| compound | space group | theory | intensity of the strongest IR band in the 770–1250 cm⁻¹ region relative to the total IR intensity at all frequencies [%] | IIR of the most intense line in the range 770–1250 cm⁻¹ [km/mol per formula unit] | integrated infrared intensity per unit volume over the 770–1250 cm⁻¹ region [km/mol per Å³] |
|---|---|---|---|---|---|
| LuSiB3O8 | No. 14 | r²SCAN | 10 | 1235 | 77.92 |